{"formula": "HfNbN2", "sg": "No. 12", "xc": "PBEsol", "unit cell volume [Å³]": 268.9, "number of formula units Z": 6}
{"formula": "Hf2InC MAX phase", "sg": "P63/mmc", "xc": "LAK", "unit cell volume [Å³]": 145.4, "number of formula units Z": 2}
{"formula": "Na2YScSeS3", "sg": "No. 6", "xc": "AM05", "unit cell volume [Å³]": 174.8, "number of atoms in the cell": 8}
{"formula": "Sc4InAl", "sg": "No. 187", "xc": "BEEF-vdW", "unit cell volume [Å³]": 133.7, "number of formula units Z": 1}
{"formula": "Ga2SnO4F2", "sg": "No. 62", "xc": "HSE06", "unit cell volume (36 atoms) [Å³]": 438.5}
{"formula": "LiMgAsO4", "sg": "Pnma", "xc": "r²SCAN+rVV10", "unit cell volume [Å³]": 297.9, "number of formula units Z": 4, "volume per atom [Å³]": 10.64}
{"formula": "HfTiZr2Te8", "sg": "No. 5", "xc": "r²SCAN+D3(BJ)", "unit cell volume [Å³]": 715.7, "number of formula units Z": 2}
{"formula": "CuInSiTe4", "sg": "No. 82", "xc": "MACE-MPA-0 (machine-learned potential)", "unit cell volume (14 atoms) [Å³]": 451.7, "volume per atom [Å³]": 32.27}
{"formula": "Rh7Ir2", "sg": "No. 162", "xc": "vdW-DF-cx", "unit cell volume [Å³]": 123.3, "number of atoms in the cell": 9}
{"formula": "Al6WO12", "sg": "R-3", "xc": "MS1", "unit cell volume (hexagonal axes, 57 atoms) [Å³]": 520.7, "volume per atom [Å³]": 9.134}
{"formula": "Sr2IrNbO6", "sg": "No. 14", "xc": "r²SCAN", "unit cell volume (20 atoms) [Å³]": 252.2, "volume per atom [Å³]": 12.61}
{"formula": "ordered Ge0.9Sn0.1", "sg": "No. 44", "xc": "PBEsol", "unit cell volume (20 atoms) [Å³]": 480.6}
{"formula": "Sr2HfSnO6", "sg": "I4/m", "xc": "MACE-MPA-0+D3(BJ) (machine-learned potential)", "unit cell volume [Å³]": 270.3, "number of atoms in the cell": 20, "volume per atom [Å³]": 13.51}
{"formula": "K2TeBr4I2", "sg": "I4/m", "xc": "LDA", "unit cell volume [Å³]": 586.6, "number of atoms in the cell": 18}
{"formula": "Cs3AgGe4", "sg": "No. 59", "xc": "LDA", "unit cell volume [Å³]": 530.1, "number of formula units Z": 2}
{"formula": "Cs2AgCuCl6", "sg": "I4/mmm", "xc": "SevenNet-l3i5 (machine-learned potential)", "unit cell volume (Z = 2) [Å³]": 589.6}
{"formula": "BiAs", "sg": "No. 12", "xc": "SevenNet-l3i5 (machine-learned potential)", "unit cell volume (8 atoms) [Å³]": 242.1}
{"formula": "SrPdSb", "sg": "No. 187", "xc": "LAK", "unit cell volume (3 atoms) [Å³]": 84.80}
{"formula": "SrAg2As2", "sg": "No. 129", "xc": "PBEsol", "unit cell volume (Z = 2) [Å³]": 215.1}
{"formula": "TiAg2Al4", "sg": "No. 166", "xc": "MACE-MPA-0 (machine-learned potential)", "unit cell volume (hexagonal axes, 21 atoms) [Å³]": 363.9}
{"formula": "chalcopyrite CuAlS2", "xc": "r²SCAN", "unit cell volume [Å³]": 293.2, "number of atoms in the cell": 16, "volume per atom [Å³]": 18.33}
{"formula": "CsCu2PtCl8", "sg": "No. 148", "xc": "r²SCAN+U+rVV10", "unit cell volume (hexagonal axes) [Å³]": 882.4, "number of formula units Z": 3, "volume per atom [Å³]": 24.51}
{"formula": "Al3TiRh4", "sg": "No. 123", "xc": "r²SCAN", "unit cell volume (8 atoms) [Å³]": 108.9}
{"formula": "BiAsSe2", "sg": "R-3m", "xc": "PBEsol", "unit cell volume (hexagonal axes, Z = 3) [Å³]": 313.1, "volume per atom [Å³]": 26.09}